Calculated properties

PW91 gives delta-NbN a unit cell volume (Z = 4) of 88.58 Å³ and a volume per atom of 11.07 Å³.

PBEsol gives CaMgIn (Pnma) a unit cell volume (12 atoms) of 321.5 Å³.